Task: estimate the MN12-SX result for Ge2S3H2 (R-3).
Answer: calculated smallest direct gap 3.305 eV